Computed values

* Sr2LaCu2GaO7 (Ima2): r2SCAN electron band mass 0.97 m_0
* CuO4V (Imma, #74), p-type conduction: HSE06 + spin-orbit coupling Seebeck coefficient at 300 K and a carrier concentration of 1e+18 cm⁻³ 607 μV K⁻¹, Seebeck coefficient at 300 K and a carrier concentration of 1e+19 cm⁻³ 409 μV K⁻¹, Seebeck coefficient at 300 K and a carrier concentration of 1e+20 cm⁻³ 219 μV K⁻¹, Seebeck coefficient at 300 K and a carrier concentration of 1e+21 cm⁻³ 78 μV K⁻¹
* Al3Ru2 (I4/mmm, #139): r2SCAN c-axis resistivity scaling figure of merit (ρ0λ) 31.21 10⁻¹⁶ Ω m²
* CrMoNbO6 (C2/c, #15): r2SCAN+U stiffness coefficient c46 -17.6 GPa
* In2La8Y (Immm, #71): r2SCAN volume scaling exponent of the magnetic moment 7.46, bulk modulus 31.3 GPa
* Ba4SbTe2 (I41/amd): r2SCAN+rVV10 total spin magnetization with SOC 0.94 μB per formula unit
* FeRb3S3 (P2_1/c, #14): r2SCAN+rVV10 modulus of rigidity (G) 9.5 GPa, tensile modulus 24.7 GPa, Poisson's ratio ν 0.30, volumetric mass density 3.28 g/cm³, bulk modulus 20.3 GPa, universal elastic anisotropy (AU) 0.52
* HgMgS4Zn2 (I-42m, #121), Li substituting for Hg: r2SCAN with HSE06 band edges (remark: further charges may be stable) unpaired electron count at charge 0 1, unpaired electron count at charge -1 0.00
* Zn2Pb3Te5 (I-4m2): r2SCAN+rVV10 (remark: doubtful: it includes the strain energy of another functional's geometry) E_f -0.27 eV/atom
* SeTeTi6 (Pm-3, #200): PET-OMat-S (machine-learned potential) shear sound speed (polycrystalline) 2.314 km s⁻¹, Debye temperature from elastic constants 302.6 K
* Mn2Ni3Si (P63/mmc): r2SCAN E_f -0.44 eV/atom
* Mn3O4 (I41/amd): PBEsol, Reuss's bound at 300 K, on the crystal relaxed again in that bulk modulus K 123 GPa [experimental value: bulk modulus = 137 GPa (hausmannite, powder, isothermal, pressure derivative assumed 4, static compression)]
* Ga2PSb (I-42d, #122), P-on-Sb antisite defect, at the chemical potential limit most favorable to the defect: r2SCAN with HSE06 band edges E_f(q = 0, EF = E_VBM) 0.18 eV, E_f(q = -2, EF = E_VBM) 4.38 eV
* CDyN2O2Tb (P3m1, #156): r2SCAN electron density-of-states effective mass 0.76 m_0, electron effective density of states (Nc) at 300 K 1.7e+19 cm^-3, CB1–CB2 separation 1.17 eV, hole eff. mass 2.9 m_0, valence band DOS mass 7.6 m_0, effective density of states at the valence band edge at 300 K 5.3e+20 cm^-3
* O12P3TaV (R3c, #161): r2SCAN+U abs(CQ) for V 14.0 MHz, frequency of the uppermost V NQR line 3.00 MHz, electric field gradient Vzz at P -2.09 ×10²¹ V/m², P-site field-gradient asymmetry parameter 0.25
* I4MnV (P2/m, #10): r2SCAN+U+rVV10 E_f -0.81 eV/atom
* Ag7Ca3Zn2 (R-3m, #166): r2SCAN (remark: metallic, and in good metals electrons carry most of the heat) bulk modulus divided by modulus of rigidity 3.78, longitudinal sound velocity 3.69 km s⁻¹, vt 1.63 km s⁻¹, average sound velocity 1.84 km s⁻¹, TD 200 K, κ_min 0.51 W/(m K)
* MoNbW5 (Fmm2, #42), (010) in-plane biaxial strain of -1%: r2SCAN cell parameter a 3.146 Å, b 4.535 Å, unit-cell parameter c 31.25 Å, volumetric mass density 16.51 g/cm³, mean nearest-neighbour distance 2.713 Å, minimum distance from W to its nearest neighbors 2.703 Å
* CRe2Si2Th2 (C2/m, #12): r2SCAN optical absorption per unit volume of a small spherical particle in water between 400 and 700 nm 9.9 μm²/μm³, optical absorption per unit volume of a small spherical particle in water between 700 and 1350 nm 3.7 μm²/μm³
* GaMo5Ta6 (Immm, #71): r2SCAN mean Bader atomic volume of tantalum 15.6 Å³, mean Bader atomic volume of molybdenum 17.9 Å³, mean Bader atomic volume of gallium 16.4 Å³
* ZnO(10-10)/Sb interface: r2SCAN with HSE06 band edges (remark: this method failed its lab check) ΦBn 0.06 eV, ΦBp 2.44 eV
* Hf3AlN (Cmcm), at 600 K: r2SCAN cubic anharmonic force as a percentage of the harmonic force at classical thermal displacements 18, percentage share of four-phonon interactions in the scattering of heat-conducting phonons 17, percentage contribution of tunneling to thermal conductivity 1
* monoclinic BaBiO3 (C2/m): HSE06 + spin-orbit coupling ratio of electrical conductivity to relaxation time at 600 K without doping 0.038 ×10¹⁸ per Ω m s, ratio of electrical conductivity to relaxation time at 900 K without doping 0.45 ×10¹⁸ per Ω m s
* MgP2Zn2 (P-3m1, #164): GW (G0W0 from r2SCAN) calculated direct band gap 2.23 eV, VBM quasiparticle weight Z 0.77, CBM quasiparticle weight Z 0.79, calculated band gap including spin-orbit coupling 1.38 eV, calculated direct band gap with SOC 2.22 eV